Calculated properties

Task: estimate the r²SCAN result for Sc6Si2BiSe3 [C2/m, #12].
Answer: D(E_F) with spin-orbit interaction 0.25 per eV per atom

Task: estimate the r²SCAN result for ZnPtPdZr [F-43m, #216].
Answer: D(E_F) with spin-orbit interaction 0.54 per eV per atom

Task: estimate the r²SCAN result for SnFe3 [Pm-3m, #221].
Answer: D(E_F) with spin-orbit interaction 0.41 per eV per atom

Q: What does r²SCAN give for Y17Mg11Pt8 [Pmmm]?
A: The D(E_F) with spin-orbit interaction is 0.70 per eV per atom and the cohesive energy per atom with spin-orbit coupling (SOC) is 4.29 eV/atom.